C₁₀H₂₁Cl₂N₃OPt (space group #2); r²SCAN+rVV10; energy above the convex hull 143 meV/atom; E_coh per atom 4.27 eV/atom; crystal density 2.29 g cm⁻³; formation enthalpy with spin-orbit coupling -0.270 eV/atom
TlNp₂Br₆ (space group #12); r²SCAN+rVV10; energy above the convex hull 175 meV/atom; E_coh per atom 3.90 eV/atom; crystal density 5.71 g cm⁻³
potassium hexafluorogallate (space group #148); DFT-r2SCAN; energy above the convex hull 0.0 meV/atom; E_coh per atom 4.13 eV/atom; crystal density 3.09 g cm⁻³
Cd₂Mn(PO₄)₂ (space group #2); r²SCAN+U; energy above the convex hull 21 meV/atom; crystal density 4.67 g cm⁻³
Mg(CH₂N₅)₂·4H₂O (space group #2); r²SCAN+rVV10; energy above the convex hull 137 meV/atom; E_coh per atom 4.16 eV/atom; crystal density 1.79 g cm⁻³
MnCrNbO₆ (space group #102); r²SCAN+U; energy above the convex hull 10 meV/atom; crystal density 5.29 g cm⁻³
Cu₂CdSnSe₂S₂ (space group #42); DFT-r2SCAN; energy above the convex hull 20 meV/atom; E_coh per atom 3.37 eV/atom; crystal density 5.28 g cm⁻³; formation enthalpy with spin-orbit coupling -0.482 eV/atom
Ba₂LaAg₅Se₆ (space group #12); r²SCAN+rVV10; energy above the convex hull 0.0 meV/atom; E_coh per atom 4.12 eV/atom; crystal density 6.52 g cm⁻³
C₁₈H₁₆N₂O (space group #2); r²SCAN+rVV10; energy above the convex hull 209 meV/atom; E_coh per atom 5.12 eV/atom; crystal density 1.39 g cm⁻³
Cs₄AuH₂Cl (space group #10); r²SCAN+rVV10; energy above the convex hull 51 meV/atom; E_coh per atom 2.38 eV/atom; crystal density 4.29 g cm⁻³; formation enthalpy with spin-orbit coupling -0.749 eV/atom
Ta₂Te₄O₁₃ (space group #2); DFT-r2SCAN; energy above the convex hull 0.0 meV/atom; E_coh per atom 5.08 eV/atom; crystal density 6.48 g cm⁻³; formation enthalpy with spin-orbit coupling -1.810 eV/atom
Ta3O7F (space group Cmmm); DFT-r2SCAN; energy above the convex hull 0.0 meV/atom; E_coh per atom 7.22 eV/atom; crystal density 8.44 g cm⁻³; formation enthalpy with spin-orbit coupling -3.156 eV/atom
CsBi₄F₁₃ (space group #82); DFT-r2SCAN; energy above the convex hull 12 meV/atom; E_coh per atom 3.85 eV/atom; crystal density 7.13 g cm⁻³; formation enthalpy with spin-orbit coupling -2.537 eV/atom
Na₂ErYTe₄ (space group #10); r²SCAN+rVV10 (remark: 4f levels left out); energy above the convex hull 0.0 meV/atom; crystal density 5.48 g cm⁻³; formation enthalpy with spin-orbit coupling -1.551 eV/atom
Li₁₀Mg₄O₉ (space group #137); DFT-r2SCAN; energy above the convex hull 44 meV/atom; E_coh per atom 4.38 eV/atom; crystal density 2.37 g cm⁻³
Sr₂(CN₂)BrCl (space group #8); DFT-r2SCAN; energy above the convex hull 6 meV/atom; E_coh per atom 5.07 eV/atom; crystal density 3.53 g cm⁻³
Cs₂UIBr₅ (space group #107); r²SCAN+U; energy above the convex hull 4 meV/atom; crystal density 4.61 g cm⁻³
PbZn(SO₄)₂ (space group #148); DFT-r2SCAN; energy above the convex hull 15 meV/atom; E_coh per atom 4.31 eV/atom; crystal density 5.38 g cm⁻³; formation enthalpy with spin-orbit coupling -1.530 eV/atom
GeN2Br2 (space group C2/m); r²SCAN+rVV10; energy above the convex hull 62 meV/atom; E_coh per atom 3.66 eV/atom; crystal density 3.29 g cm⁻³
MnPaCl₆ (space group #162); r²SCAN+U+rVV10; energy above the convex hull 88 meV/atom; crystal density 3.63 g cm⁻³; formation enthalpy with spin-orbit coupling -1.902 eV/atom
RbSn₂(AsO₄)₃ (space group #167); DFT-r2SCAN; energy above the convex hull 11 meV/atom; E_coh per atom 4.38 eV/atom; crystal density 4.43 g cm⁻³; formation enthalpy with spin-orbit coupling -1.602 eV/atom
C₁₁H₁₇ClO₂ (space group #2); r²SCAN+rVV10; energy above the convex hull 142 meV/atom; E_coh per atom 4.49 eV/atom; crystal density 1.39 g cm⁻³
SnO(SO₄) (space group #15); DFT-r2SCAN; energy above the convex hull 24 meV/atom; E_coh per atom 4.43 eV/atom; crystal density 4.15 g cm⁻³; formation enthalpy with spin-orbit coupling -1.512 eV/atom
C₃H₉AsN₆O₄ (space group #2); r²SCAN+rVV10; energy above the convex hull 53 meV/atom; E_coh per atom 4.37 eV/atom; crystal density 2.07 g cm⁻³
BiAs₂S₄ (space group #1); r²SCAN+rVV10; energy above the convex hull 90 meV/atom; E_coh per atom 3.18 eV/atom; crystal density 4.69 g cm⁻³; formation enthalpy with spin-orbit coupling -0.139 eV/atom
C₁₃H₁₈BrNO₂ (space group #2); r²SCAN+rVV10; energy above the convex hull 159 meV/atom; E_coh per atom 4.63 eV/atom; crystal density 1.59 g cm⁻³
K₃Pu₂TiS₆ (space group #12); DFT-r2SCAN; energy above the convex hull 39 meV/atom; E_coh per atom 4.45 eV/atom; crystal density 4.62 g cm⁻³; formation enthalpy with spin-orbit coupling -1.819 eV/atom
Ba₂CrZrO₆ (space group #139); r²SCAN+U; energy above the convex hull 46 meV/atom; crystal density 6.40 g cm⁻³
CaCo₂(PO₄)₂ (space group #2); r²SCAN+U; energy above the convex hull 0.0 meV/atom; crystal density 3.48 g cm⁻³
trimanganese tetraoxide (space group #88); r²SCAN+U; energy above the convex hull 13 meV/atom; crystal density 4.85 g cm⁻³; vs measured: Mn3O4 (α, I41/amd): density 4.72 g/cm³
K₂Sc₂ZrS₆ (space group #12); r²SCAN+rVV10; energy above the convex hull 0.0 meV/atom; E_coh per atom 5.17 eV/atom; crystal density 2.79 g cm⁻³
Rb₂HgPoS (space group #11); r²SCAN+rVV10; energy above the convex hull 15 meV/atom; E_coh per atom 2.46 eV/atom; crystal density 5.20 g cm⁻³; formation enthalpy with spin-orbit coupling -0.858 eV/atom